Q: What does r2SCAN give for SrZnB2O5 (C2) (remark: signs depend on the cell's orientation)?
A: The Pockels tensor component r41 is 1.29 pm/V, the Pockels tensor component r52 is 1.22 pm/V, the Pockels tensor component r12 is -1.12 pm/V, the Pockels tensor component r32 is -0.92 pm/V, the Pockels tensor component r63 is 0.84 pm/V and the Pockels tensor component r61 is -0.80 pm/V.

Task: estimate the r2SCAN+rVV10 shifted to the HSE06 gap result for monoclinic C₁₁H₁₃N₂O₅PZn (P2₁).
Answer: direct absorption onset at α = 1 μm⁻¹ 4.27 eV, calculated absorption edge offset above Eg 0.03 eV, direct absorption onset at α = 10 μm⁻¹ 4.27 eV, direct contribution to the absorption coefficient at 589 nm 0.00 per μm and ideal solar conversion efficiency of a 0.5 micron thick PV cell without phonon-assisted absorption 0.0 %

Q: What does r2SCAN+U give for monoclinic NaFe(SeO₄)₂ (C2/m) (at 300 K)?
A: The median group velocity of heat-carrying phonons along the direction of lowest thermal conductivity is 1.2 km s⁻¹ and the median relaxation time of heat-carrying phonons along the lowest-κ direction is 2.0 ps.

Q: What does HSE06 give for rhombohedral Cs₃PaPu₃Se₈ (R-3m)?
A: The calculated band gap is 1.8 eV.